At the DFT-HSE06 level, the (0 1 0) surface plane of CsYP2O7 in P2_1/c (terminated by O over O, O and O, from the bulk band edges) shows a surface ionization energy of 8.22 eV.
According to DFT-r2SCAN, the (100) surface of NdPS in Pnma (ending in P over NdS, from the bulk band edges) (remark: 4f levels left out) has a surface ionization energy of 4.30 eV.
According to DFT-HSE06, the (1 -1 2) surface plane of Ge8Se7S in P-1 (terminated by 4 Se over Se3S, from the bulk band edges) has a surface ionization energy of 5.43 eV.
At the r2SCAN+rVV10 level, the (1 0 -2) surface plane of Sc2Te3 in P2_1/m (terminated by Te over ScTe, from the bulk band edges) shows a surface ionization energy of 5.25 eV.
At the DFT-HSE06 level, the (1 0 1) surface plane of Rb2MoS4 in Pnma (terminated by Rb over 2 S, S, Mo, Rb, RbS2 and S, from the bulk band edges) shows a surface ionization energy of 5.48 eV.
At the DFT-r2SCAN level, the (10-10) surface plane of PdAs2O6 in P-31m (terminated by 2 O over As, from the bulk band edges) shows a surface ionization energy of 9.32 eV.
At the DFT-r2SCAN level, the (0 0 1) surface plane of SrV2O6 in Pnma shows a surface ionization energy of 7.15 eV.
According to DFT-HSE06, the (1 1 -1) surface plane of MgH4C4O6 in C2/c (terminated by MgH over 2 O, from the bulk band edges) has a surface ionization energy of 7.73 eV.
At the DFT-PBEsol level, the (0 1 0) surface plane of Pb3SnSe2Te2 in Cm (slab thickness = 6.6 Å) shows a surface ionization energy of 4.40 eV.
According to DFT-r2SCAN, the (0 0 1) surface plane of GdAl22O34 in P-1 (terminated by 2 Al over 8 O, from the bulk band edges) has a surface ionization energy of 3.15 eV.
According to DFT-r2SCAN, the (1 0 0) surface plane of GaI2 in C2 (slab thickness = 12.4 Å) has a surface ionization energy of 6.65 eV.
According to DFT-r2SCAN, the (1 1 4) surface plane of CuB3P2S2 in P-4m2 has a surface ionization energy of 5.23 eV.
At the DFT-r2SCAN level, the (0 1 1) surface plane of CuMnCrO4 in Imma (terminated by half a layer of Mn over Cu, from the bulk band edges) shows a surface ionization energy of 3.86 eV.
According to DFT-r2SCAN, the (1 0 0) surface plane of inverse spinel CuGa2O4 in Imma has a surface ionization energy of 6.48 eV.
At the r2SCAN+U level, the (12-32) surface of In3CrF6 in R-3 (ending in In over F (out of InF2), F, InF (out of InF2), 2 F and F, from the bulk band edges) shows a surface ionization energy of 5.10 eV.
According to r2SCAN+U, the (1 1 0) surface plane of PdCrSbO6 in P4_2nm (terminated by 3 O over Pd2Cr2Sb2O6, from the bulk band edges) has a surface ionization energy of 6.94 eV.